Computed values

1. monoclinic barium strontium calcium telluride Ba3Sr2CaTe6 (C2/m), mobile electrons: HSE06 + spin-orbit coupling Seebeck coefficient at 600 K and a carrier concentration of 1e+18 cm⁻³ -572 μV K⁻¹, Seebeck coefficient at 600 K and a carrier concentration of 1e+19 cm⁻³ -374 μV K⁻¹, Seebeck coefficient at 600 K and a carrier concentration of 1e+20 cm⁻³ -186 μV K⁻¹, Seebeck coefficient at 600 K and a carrier concentration of 1e+21 cm⁻³ -55 μV K⁻¹